When NaBiTi2O6 in Pmm2 is calculated with r²SCAN, the mean atomic volume is 12.4 Å3/atom.
When orthorhombic LaFeSb2 in Pmma, #51 is calculated with r²SCAN, the mean atomic volume is 25.6 Å3/atom.